First-principles data

- MgPtGa (space group P-6m2): revTPSS (remark: doubtful: the cell isn't fully relaxed) cell volume 48.27 Å³, number of atoms in the cell 3
- AgPCO (space group P2_1/m, monoclinic): DFT-LDA cell volume V (Z = 2) 142.0 Å³, volume per atom 17.75 Å³
- C16H48Ge4Ga2P2 (space group P-1, triclinic): r²SCAN+D3(BJ) unit cell volume 710.0 Å³, number of atoms in the cell 72, volume per atom 9.861 Å³
- Y3Co (space group C2/m): r²SCAN cell volume (32 atoms) 865.3 Å³
- CsTa2V4Sb6 (space group C2/m, monoclinic): r²SCAN+rVV10 cell volume V 634.7 Å³, number of formula units Z 2
- Mg2SiO4 (space group Cmc2_1, orthorhombic): OFR2 volume of the conventional unit cell 242.7 Å³, number of formula units Z 4
- Ru4Ni2AlGa5 (space group I4mm, tetragonal): GGA-PBEsol unit-cell volume 309.1 Å³, number of atoms in the cell 24
- Nb5Pd4As4 (space group I4/m, tetragonal): r²SCAN unit cell volume 420.7 Å³, number of atoms in the cell 26
- AuNiPdGe (space group P3m1, trigonal): GGA-PBEsol unit cell volume (4 atoms) 58.67 Å³
- CuGePS (space group R3m, rhombohedral): SevenNet-l3i5 (machine-learned potential) unit-cell volume (hexagonal axes, Z = 3) 229.7 Å³
- CrP2N5 (space group C2/c, monoclinic): r²SCAN+rVV10 unit cell volume (Z = 4) 428.5 Å³
- La(CO3)(NO3) (space group P-6m2, hexagonal): r²SCAN+rVV10 unit cell volume (9 atoms) 104.5 Å³
- Li2SO (space group P63mc): GGA-PBE unit cell volume (8 atoms) 101.3 Å³
- RbTmSnBr6 (space group P312, trigonal): r²SCAN+rVV10 unit-cell volume (Z = 1) 338.6 Å³
- Hf5SiN8 (space group I-4, tetragonal): PET-OMat-S (machine-learned potential) conventional cell volume 369.4 Å³, number of atoms in the cell 28
- Cu6Fe2ZrS8 (space group P-4m2, tetragonal): MACE-MPA-0 (machine-learned potential) (remark: not the ground state) unit cell volume (Z = 1) 310.2 Å³, volume per atom 18.25 Å³